First-principles data

r2SCAN with HSE06 band edges predicts that interstitial Si in Na2Ca3Si6O16 in P-1 (in the growth that favours it most) has a formation energy with Fermi level at valence band top (charge +4) of -10.55 eV, a formation energy with Fermi level at valence band top (charge +3) of -6.95 eV, a formation energy with Fermi level at valence band top (charge +2) of -4.98 eV, a formation energy with Fermi level at valence band top (charge +1) of -0.40 eV, a formation energy with Fermi level at valence band top (charge -1) of 8.43 eV and a formation energy with Fermi level at valence band top (charge -2) of 13.73 eV. r2SCAN with HSE06 band edges predicts that the point defect Si<sub>N</sub> in Y(CN<sub>2</sub>)F in P2<sub>1</sub>/m, No. 11 (position 2e, fractional coordinates 0.56, 0.25, 0.78, with the crystal's decomposition phases as atomic reservoirs) (remark: further charges may be stable) has a formation energy with Fermi level in mid gap of 7.32 eV.